Calculations on Gd3Co3Ga (No. 63) with DFT-r2SCAN yield a cell volume of 552.4 Å³ and a number of formula units Z of 4.

Calculations on Al2S3 (I41/amd) with DFT-r2SCAN yield a unit-cell volume (80 atoms) of 1485 Å³ and a volume per atom of 18.56 Å³.

With DFT-r2SCAN, we obtain for TiCu2Zn (No. 225) a unit-cell volume of 209.0 Å³ and a number of formula units Z of 4.

Calculations on ZnNiO3 (R-3) with r2SCAN+U yield a cell volume (hexagonal axes, Z = 6) of 281.1 Å³.

With r2SCAN+D3(BJ)-ATM+SOC, we obtain for Ti3NbAl2C2 (No. 156) a cell volume of 111.0 Å³ and a number of atoms in the cell of 8.

Calculations on BaPbSO5 (No. 8) with PW91 yield a conventional cell volume of 560.3 Å³ and a number of atoms in the cell of 32.

Calculations on Cs3IrF6 (C2/m) with DFT-r2SCAN yield a conventional cell volume of 431.4 Å³, a number of formula units Z of 2 and a volume per atom of 21.57 Å³.

With DFT-r2SCAN, we obtain for C15 TaV2 (No. 227) a unit cell volume (24 atoms) of 357.9 Å³ and a volume per atom of 14.91 Å³.

With PET-OMAD-S (machine-learned potential), we obtain for Ti4InN2Se (No. 38) a unit-cell volume (Z = 2) of 214.9 Å³ and a volume per atom of 13.43 Å³.

Calculations on TaCo2B (No. 14) with DFT-r2SCAN yield a cell volume (Z = 4) of 170.9 Å³ and a volume per atom of 10.68 Å³.

Calculations on ordered Zr0.5Ti0.5N (No. 123) with DFT-PBEsol yield a volume of the conventional unit cell of 42.83 Å³ and a number of atoms in the cell of 4.

Calculations on TaW2MoS8 (No. 25) with r2SCAN+rVV10 yield a unit cell volume (Z = 1) of 220.7 Å³.

With DFT-HSE06, we obtain for Mg4PdAg (P4/mmm) a unit cell volume (6 atoms) of 113.1 Å³.

Calculations on CoNiCu10 (C2/m) with EAM (force field) yield a cell volume V of 280.7 Å³, a number of formula units Z of 2 and a volume per atom of 11.70 Å³.

With optB86b-vdW, we obtain for CrB-type ScSi a unit-cell volume (8 atoms) of 143.2 Å³.

Calculations on SrGaSn (No. 194) with r2SCAN+rVV10 yield a unit-cell volume of 335.3 Å³ and a number of formula units Z of 4.

With DFT-PBEsol, we obtain for Ir2NiCoAl8 (No. 21) a conventional cell volume of 358.4 Å³, a number of atoms in the cell of 24 and a volume per atom of 14.93 Å³.

With DFT-PBEsol, we obtain for Cd5HgO6 (No. 12) a conventional cell volume of 318.1 Å³, a number of atoms in the cell of 24 and a volume per atom of 13.25 Å³.

With PET-OMAD-S (machine-learned potential), we obtain for Hg2BeS2Se (No. 119) a cell volume V (Z = 2) of 263.7 Å³.

Calculations on TiSb2 (No. 129) with DFT-PBEsol yield a unit cell volume (Z = 2) of 131.1 Å³.

With r2SCAN+rVV10, we obtain for TaTe (No. 129) a cell volume V of 95.08 Å³ and a number of atoms in the cell of 4.

Calculations on BiSi2Se6 (No. 4) with r2SCAN+rVV10 yield a volume of the conventional unit cell of 2033 Å³ and a number of formula units Z of 8.

With r2SCAN+rVV10, we obtain for LiMn3Cl8 (No. 12) a cell volume of 517.4 Å³ and a number of formula units Z of 2.

Calculations on RbNaPtAs2 (Cmme) with DFT-r2SCAN yield a volume of the unit cell of 664.6 Å³ and a number of formula units Z of 4.